When FeCl2 (space group P-3m1, trigonal) is calculated with r2SCAN+U+rVV10, the net moment per formula unit is 0.00 μB.
We ran r²SCAN on Ni4SnGe3 (space group P-6m2, hexagonal) and found that its net moment is 0.00 μB per formula unit.
We ran HSE06 on Hf3CrN4 (space group Pm-3m, cubic) (remark: another spin order may be lower) and found that its net moment is 3.74 μB/formula unit.
When AuVSe3 (space group C2/m, monoclinic) is calculated with r2SCAN+rVV10 (remark: the magnetic order is undecided), the net moment per formula unit is 1.09 μB.
When Tl2MnUTe4 (space group P2/m, monoclinic) is calculated with r2SCAN+rVV10, the net magnetic moment per formula unit is 7.00 μB.
We ran r²SCAN on Nb3SeBr7 (space group P3m1) and found that its total spin moment is 0.00 μB/formula unit.
We ran r²SCAN on Zr5AgPb3 (space group P63/mcm, hexagonal) and found that its total spin moment is 0.00 μB/formula unit.
We ran r²SCAN on CuInGeS4 (space group I-4) and found that its total spin moment per formula unit is 0.00 μB.